First-principles data

Task: estimate the DFT-r2SCAN result for EuLaPt2Zn2 [P-3m1, #164].
Answer: unit cell volume (Z = 1) 132.8 Å³

Task: estimate the DFT-r2SCAN result for Al2CS [I-42d, #122].
Answer: unit cell volume 243.4 Å³ and number of formula units Z 4